Computed values

Task: estimate the r2SCAN meta-GGA result for Cd3Zn2TeSe4 (Imm2).
Answer: powder d 26.8 pm/V, largest d with pump and harmonic polarised alike 42.7 pm/V and Miller ratio 0.134 pm/V

Q: What does r²SCAN+rVV10 give for Ag2BeSnSe4 (I-4)?
A: The shear modulus is 16 GPa and the Young's modulus is 43 GPa.